## Sn3Si5C4 (P3m1)
DFT (PBEsol) results
cell volume V: 191.9 Å³
number of atoms in the cell: 12
volume per atom: 15.99 Å³

## Ti3Nb3Sb2 (R32)
DFT (PBE) results
cell volume (hexagonal axes, Z = 3): 435.6 Å³
volume per atom: 18.15 Å³

## Ba2GeSe2S2 (P21/m)
r2SCAN meta-GGA results
cell volume V: 415.4 Å³
number of formula units Z: 2
volume per atom: 29.67 Å³

## ZnMgTe2 (R3m)
r2SCAN meta-GGA results
unit-cell volume (hexagonal axes, 12 atoms): 373.2 Å³

## Sn2Rh3 (P-6m2)
DFT (PBE) results
unit cell volume (5 atoms): 91.70 Å³

## CaGa8Ge3Br32 (C2/m)
rev-vdW-DF2 results
unit cell volume (Z = 2): 2868 Å³

## face-centered tetragonal In
r2SCAN meta-GGA results
unit-cell volume (2 atoms): 52.51 Å³

## Nb3Ta3Si2 (R32)
MACE-MPA-0 (machine-learned potential) results
unit cell volume (hexagonal axes): 396.3 Å³
number of formula units Z: 3
volume per atom: 16.51 Å³